{"compound": "IrTeI", "space_group": "P3m1", "method": "LDA", "remark": "doubtful: it includes the strain energy of another functional's geometry", "enthalpy of formation [eV atom⁻¹]": -0.26}
{"compound": "Pd₂SnTe", "space_group": "No. 187", "method": "r2SCAN", "V_zz(Pd) [×10²¹ V/m²]": -5.14, "Pd-site field-gradient asymmetry parameter": 0.00, "magnitude of the Pd quadrupole coupling constant [MHz]": 82.0, "highest ν_NQR(Pd) [MHz]": 24.6, "V_zz(Sn) [×10²¹ V/m²]": 12.1, "Sn-site field-gradient asymmetry parameter": 0.00}
{"compound": "ordered Mg₀.₂Hg₀.₄Cd₀.₄Te", "space_group": "No. 119", "method": "a photovoltaic cell's simulation (drift-diffusion, with HSE06's gap and AMSET on r2SCAN's bands)", "power conversion efficiency under lamp illumination [%]": 1.25, "PV cell fill factor in lamplight [%]": 35, "short-circuit photocurrent normalised to incident optical power from the lamp [mA/W]": 441, "open-circuit voltage under lamp illumination [V]": 0.08}
{"compound": "Be2Sn2P3As", "space_group": "C2", "method": "LAK", "remark": "doubtful: it includes the strain energy of another functional's geometry", "enthalpy of formation [eV atom⁻¹]": -0.24}
{"compound": "TiMn₂B₂", "space_group": "No. 139", "method": "r2SCAN", "calculated band gap [eV]": 0.00}
{"compound": "Ba₃Al₁₀TiO₂₀", "space_group": "No. 12", "method": "r2SCAN", "oxygen 2p occupation number per atom": 5.2, "centroid of the occupied O 2p PDOS (E_VBM = 0) [eV]": -2.14}
{"compound": "LiN₃", "space_group": "No. 166", "system": "sheared by +2.25% between the [0001] and [11̄00] axes", "method": "G0W0+BSE", "binding energy of the first direct exciton [eV]": 3.188, "refractive index at λ = 589 nm from the Bethe–Salpeter equation": 1.698}
{"compound": "Ba2SiO2S2", "space_group": "P21/m", "method": "r2SCAN", "V/N [Å3/atom]": 22.1}
{"compound": "Bi₂PdZrO₆", "space_group": "No. 5", "system": "interstitial O", "method": "r2SCAN with HSE06 band edges", "remark": "further charges may be stable", "ZPL energy for electron capture by the -1 charge state [eV]": 1.95, "E_rel (e⁻ capture at q = -1) [eV]": 0.75, "avg. phonon energy (e⁻ capture at q = -1) [meV]": 42, "lower limit of the Huang-Rhys parameter for electron capture at q = -1": 17.7, "classical ΔE_b for nonradiative electron capture at charge -1 [eV]": 0.48, "emission peak energy for radiative electron capture in charge state -1 [eV]": 1.20}
{"compound": "Zr₃N₄", "space_group": "No. 62", "system": "Si atom occupying a N lattice site, Wyckoff position 4c at (0.01, 0.25, 0.77), chemical potentials set by the host's decomposition phases", "method": "r2SCAN with HSE06 band edges", "remark": "further charges may be stable", "E_f(q = +3, E_F = E_VBM) [eV]": 1.79, "E_f(q = +2, E_F = E_VBM) [eV]": 3.76, "E_f(q = +1, E_F = E_VBM) [eV]": 5.26, "E_f(q = 0, E_F = E_VBM) [eV]": 7.25}
{"compound": "MoFeGa", "space_group": "No. 189", "method": "r2SCAN", "density of states at the Fermi energy [per eV per atom]": 0.44}
{"compound": "InZrF₅", "space_group": "No. 15", "method": "r2SCAN shifted to the HSE06 gap", "b-axis refractive index at 589 nm": 1.68, "589 nm refractive index for polarization 3° off the c-axis": 1.69, "refractive index (589 nm, nearly ⊥ bc plane)": 1.71}